Simulation summary

Q: What does r2SCAN+rVV10 give for Ag2LiSbS3 in #9?
A: The volume of the unit cell is 589.1 Å³ and the number of formula units Z is 4.

Task: estimate the DFT-PBE result for dinickel boride in #140.
Answer: cell volume V 105.6 Å³ and number of atoms in the cell 12

Q: What does DFT-HSE06 give for Zn2Hg2SeTe3 in #115?
A: The unit cell volume (8 atoms) is 243.5 Å³ and the volume per atom is 30.44 Å³.

Q: What does r2SCAN+SOC give for TiTa3C2Ge2 in #156?
A: The volume of the unit cell is 111.4 Å³, the number of formula units Z is 1 and the volume per atom is 13.92 Å³.

Q: What does PET-MAD-S 1.6 (machine-learned potential) give for SnCsClI2 in #47?
A: The unit cell volume (5 atoms) is 211.5 Å³.

Task: estimate the r2SCAN+SOC result for Al2ScLa in #123.
Answer: volume of the unit cell 93.14 Å³, number of atoms in the cell 4 and volume per atom 23.29 Å³

Task: estimate the DFT-PBEsol result for BTaC2 in #186.
Answer: volume of the unit cell 82.28 Å³ and number of formula units Z 2

Task: estimate the DFT-r2SCAN result for CuLiBaSi in #160.
Answer: volume of the unit cell (hexagonal axes, Z = 3) 266.3 Å³

Q: What does DFT-r2SCAN give for TiSn3O8 in Cmmm?
A: The volume of the unit cell (Z = 2) is 280.1 Å³ and the volume per atom is 11.67 Å³.

Task: estimate the DFT (LDA) result for MgPd2Cd in Fm-3m.
Answer: unit cell volume 248.1 Å³, number of atoms in the cell 16 and volume per atom 15.51 Å³

Q: What does DFT-r2SCAN give for AlCrIr2 in #139?
A: The cell volume V (8 atoms) is 109.1 Å³.

Q: What does PET-OMat-S+D3(BJ) (machine-learned potential) give for HgZnTe2 in R3m?
A: The volume of the conventional unit cell (hexagonal axes) is 378.8 Å³ and the number of formula units Z is 3.

Task: estimate the MACE-MPA-0 (machine-learned potential) result for GaScN2 in R3m.
Answer: cell volume (hexagonal axes) 158.7 Å³ and number of formula units Z 3

Task: estimate the vdW-DF result for 1T-MnLi2O2.
Answer: cell volume V (5 atoms) 49.21 Å³

Q: What does rev-vdW-DF2 give for WSSe in #8?
A: The unit cell volume is 232.0 Å³ and the number of atoms in the cell is 12.

Task: estimate the DFT-PBEsol result for Co3Rh in #44.
Answer: unit cell volume (Z = 2) 90.68 Å³ and volume per atom 11.34 Å³

Q: What does DFT-r2SCAN give for Sn2TiHfC4 in #156?
A: The cell volume is 122.7 Å³ and the number of formula units Z is 1.

Task: estimate the r2SCAN+rVV10 result for K2Rb6O in #139.
Answer: conventional cell volume (18 atoms) 1219 Å³

Q: What does DFT-PBEsol give for SnPb2Se3 in #139?
A: The cell volume (12 atoms) is 332.3 Å³.

Q: What does r2SCAN+U give for Mo2Ca3Si3O12 in #230?
A: The volume of the conventional unit cell (160 atoms) is 1854 Å³ and the volume per atom is 11.59 Å³.

Q: What does PET-OMat-S (machine-learned potential) give for PtCoRuSi6 in #156?
A: The volume of the unit cell (9 atoms) is 132.9 Å³ and the volume per atom is 14.76 Å³.

Q: What does DFT-PBE give for STO in #99?
A: The unit-cell volume is 61.60 Å³ and the number of formula units Z is 1.

Task: estimate the DFT-r2SCAN result for GaIn2TlO5 in #62.
Answer: volume of the conventional unit cell 515.5 Å³, number of atoms in the cell 36 and volume per atom 14.32 Å³

Q: What does SevenNet-0 (machine-learned potential) give for gallium antimonide?
A: The cell volume (8 atoms) is 240.4 Å³.